First-principles data

formula; symmetry; system; method; largest displacement of a host atom [Å]
Sc8Si3Te4Se; R-3m, No. 166; neutral native Si interstitial, periodic cell with 32 atoms; r2SCAN; 0.539
Sr2LuWO6; C2/m, No. 12; neutral native O interstitial, periodic cell with 30 atoms; r2SCAN; 1.635